Simulation summary

Calculations on monoclinic Hf$_{3}$Rb$_{4}$S$_{14}$ (space group C2/c) with r2SCAN+rVV10 shifted to the HSE06 gap yield a direct optical absorption onset E$_{onset}$ at 1 μm⁻¹ of 2.87 eV, a calculated absorption edge offset above E$_{g}$ of 0.02 eV, a direct absorption coefficient at 589 nm of 0.00 per μm and an ideal solar cell efficiency η (thickness L = 0.5 μm, direct absorption) of 6.0 %.

With r2SCAN shifted to the HSE06 gap, we obtain for triclinic AuF$_{5}$Mg (space group P$\bar{1}$) a direct optical absorption onset E$_{onset}$ at 1 μm⁻¹ of 4.58 eV, a calculated absorption edge offset above E$_{g}$ of 0.13 eV, a direct optical absorption onset E$_{onset}$ at 10 μm⁻¹ of 5.01 eV, a direct absorption coefficient at 589 nm of 0.00 per μm and an ideal solar cell efficiency η (thickness L = 0.5 μm, direct absorption) of 0.0 %.

Calculations on triclinic Cs$_{2}$N$_{4}$NiO$_{12}$ (space group P$\bar{1}$) with r2SCAN+U shifted to the HSE06 gap yield a direct optical absorption onset E$_{onset}$ at 1 μm⁻¹ of 5.45 eV, a calculated absorption edge offset above E$_{g}$ of 0.45 eV, a direct optical absorption onset E$_{onset}$ at 10 μm⁻¹ of 5.82 eV, a direct absorption coefficient at 589 nm of 0.00 per μm and an ideal solar cell efficiency η (thickness L = 0.5 μm, direct absorption) of 0.0 %.

With r2SCAN shifted to the HSE06 gap, we obtain for tetragonal GdO$_{8}$SmV$_{2}$ (space group I$\bar{4}$m2) (remark: 4f levels left out) a direct optical absorption onset E$_{onset}$ at 1 μm⁻¹ of 4.80 eV, a calculated absorption edge offset above E$_{g}$ of 0.32 eV, a direct optical absorption onset E$_{onset}$ at 10 μm⁻¹ of 5.21 eV, a direct absorption coefficient at 589 nm of 0.00 per μm and an ideal solar cell efficiency η (thickness L = 0.5 μm, direct absorption) of 0.0 %.